First-principles data

| formula | space group | functional | result |
|---|---|---|---|
| Ca2BiInO6 | R-3, No. 148 | r2SCAN meta-GGA | energy above hull 43 meV/atom; cohesive energy 4.72 eV/atom; density 6.10 g/cm³; formation energy with spin-orbit coupling -2.079 eV/atom |
| Y2Ni3 | Cmce | DFT (PBEsol) | density of states within about 0.2 eV of the Fermi level 0.725 states/eV per atom |